Computed values

When MnP [Pnma] is calculated with PBEsol (remark: other calculations of this phase find no net moment), the magnetic moment is 1.25 μB per formula unit.

When Mo<sub>3</sub>SClF<sub>23</sub> [I4mm] is calculated with optB86b-vdW, the total spin moment per formula unit is 0.00 μB.

When InPO<sub>4</sub> [I4<sub>1</sub>/amd] is calculated with HSE06, the magnetic moment per formula unit is 0.00 μB.

When CoCl<sub>2</sub> [C2/m] is calculated with HSEsol, the magnetic moment is 0.00 μB/formula unit.

When Tl<sub>8</sub>BaSnTe<sub>6</sub> [I4/m] is calculated with r²SCAN+rVV10, the total magnetic moment is 0.00 μB/formula unit.

When Ca<sub>2</sub>TiGeO<sub>6</sub> [P2<sub>1</sub>/m] is calculated with r2SCAN, the total magnetic moment per formula unit is 0.00 μB.

We ran HSE06 on MgBe2O3 [Pbcn] and found that its total magnetic moment per formula unit is 0.00 μ_B.

When TlPuCl<sub>4</sub> [C2/c] is calculated with r²SCAN+rVV10, the net moment is 5.00 μB/formula unit.

We ran r²SCAN+rVV10 on KGaGeSe<sub>4</sub> [Pnnm] and found that its magnetic moment is 0.00 μB/formula unit.

When LiPbTiH<sub>6</sub> [I-4m2] is calculated with vdW-DF-cx (remark: another spin order may be lower), the net moment is 0.61 μB/formula unit.

When CsRb<sub>2</sub>TaS<sub>4</sub> [P2<sub>1</sub>3] is calculated with HSE06, the net moment is 0.00 μB/formula unit.

When ScZr7Ru [R3] is calculated with r2SCAN, the magnetic moment is 0.00 μB per formula unit.

We ran r2SCAN on NiPd<sub>3</sub>GeSb<sub>3</sub> [Pm] and found that its total spin moment is 0.00 μB/formula unit.

We ran r²SCAN+rVV10 on NaYMgCl6 [R3] and found that its total magnetic moment is 0.00 μB per formula unit.

We ran PBEsol on Fe3Co4Pt3 [P3m1] (remark: another spin order may be lower) and found that its total spin moment is 15.83 μB/formula unit.

We ran r2SCAN on Sc<sub>6</sub>Ru<sub>6</sub>Ga<sub>17</sub> [Fm-3m] and found that its total magnetic moment per formula unit is 0.00 μB.